Calculated properties

With hybrid DFT (HSE06), we obtain for Si0.82Y0.18O1.66N0.16 glass (remark: a learned potential made the glass) a computed electronic band gap taking tail states into account of 4.584 eV.

Calculations on Co1 Mn1 S4 (space group P21/c, #14) with DFT (r2SCAN) yield a bulk modulus divided by modulus of rigidity of 1.28, a speed of longitudinal sound waves of 6.79 km s⁻¹, a transverse sound velocity of 4.20 km s⁻¹, an average elastic wave velocity vm of 4.63 km s⁻¹, a Debye temperature (ΘD) of 569 K and an amorphous limit of the lattice thermal conductivity of 1.4 W/m-K.

Calculations on the point defect Se_S in Ba5 S1 Se4 (space group Immm, #71) (defect formation energy minimized over growth conditions) with r2SCAN+rVV10 with HSE06 band edges (remark: Its formation energy is below zero at every Fermi level, so either the crystal takes up this defect in bulk, or a competing phase that would limit it isn't listed) yield a formation energy in the 0 charge state with the Fermi level at the valence band maximum of -0.16 eV.

With r2SCAN+rVV10, we obtain for C20H17N3O3 (space group P1, #1) an n-type DOS effective mass of 12 m_0, an effective density of states in the conduction band at room temperature of 1.1e+21 cm⁻³, an energy of the next conduction band above the lowest one of 0.76 eV, a mdh* of 18 m_0, a valence-band effective DOS at room temperature of 2e+21 cm⁻³ and a valence-band separation Ev1 − Ev2 of 0.26 eV.

With DFT (PBEsol), we obtain for Cs2 Li1 Na1 O4 Zn2 (space group Cm, #8) (remark: doubtful) a reciprocal of the direction-averaged inverse hole effective mass of 1.388 m_0.

Calculations on Bi2In2Se5 (space group R3m) with r2SCAN+rVV10 yield a ρ_calc of 6.56 g cm⁻³, an E_compound − E_competing phases of 13 meV atom⁻¹ and a cohesion energy of 3.19 eV/atom.

Calculations on Cu1 Pd8 Zn2 (space group C2/m, #12) with DFT (r2SCAN) yield a product of resistivity and electron mean free path along the least favourable axis of 17.2 ×10⁻¹⁶ Ω m².

With r2SCAN+SOC, we obtain for electron transport in Ga1 Nb1 O5 Sr1 (space group C2/c, #15) a Seebeck coefficient at room temperature and a carrier concentration of 1e+18 cm⁻³ of -527 μV K⁻¹, a Seebeck coefficient at room temperature and a carrier concentration of 1e+19 cm⁻³ of -332 μV K⁻¹, a Seebeck coefficient at room temperature and a carrier concentration of 1e+20 cm⁻³ of -164 μV K⁻¹ and a Seebeck coefficient at room temperature and a carrier concentration of 1e+21 cm⁻³ of -85 μV K⁻¹.

With r2SCAN+D3(BJ), we obtain for a 2D form of Nb1 S3 Se1 W1 (space group Pm, #6) (2-layer slab) a mean nearest-neighbour (NN) spacing of 2.436 Å, a height difference Δz between the highest and lowest atoms of 9.424 Å and a mean layer spacing of 6.168 Å.

With SG4, we obtain for the point defect Zn_In in Au1 In1 Sn1 (space group F-43m, #216) (substitution level 1/8) (remark: doubtful) an electronic density of states near the Fermi level (within about 0.4 eV) of 0.331 states/eV per atom.

Calculations on As4 Cu3 Pd1 Sr2 (space group P-4m2, #115) with DFT (r2SCAN) yield a Sr 4d partial density of states at the Fermi level per eV per Sr atom of 0.22, a Pd 4d partial density of states at the Fermi level per eV per Pd atom of 0.52, a Cu 3d partial density of states at the Fermi level per eV per Cu atom of 0.19, an As 4s partial density of states at the Fermi level per eV per As atom of 0.032 and an As 4p partial density of states at the Fermi level per eV per As atom of 0.54.

Calculations on holes in Ti3O5(OH)2 (space group C2/m) with HSE06+SOC (remark: The holes are so heavy that they may hop rather than move in bands, which the calculation assumes) yield a Seebeck coefficient at room temperature and a carrier concentration of 1e+18 cm⁻³ of 784 μV K⁻¹, a Seebeck coefficient at room temperature and a carrier concentration of 1e+19 cm⁻³ of 586 μV K⁻¹, a Seebeck coefficient at room temperature and a carrier concentration of 1e+20 cm⁻³ of 388 μV K⁻¹ and a Seebeck coefficient at room temperature and a carrier concentration of 1e+21 cm⁻³ of 192 μV K⁻¹.